Computed values

compound, space group, case, method, "r2SCAN superconducting coherence length in the clean limit, including any spin-orbit correction [nm]", "λ_ep⟨(ħω)²⟩ in r²SCAN, including any correction for spin–orbit coupling [meV²]"
hexagonal Ge3Na2Pt, "P6_3/mmc, hexagonal", spin-orbit: if heavy, "Eliashberg theory (on r2SCAN's linear response, with PBEsol's spin-orbit correction)", 944, 100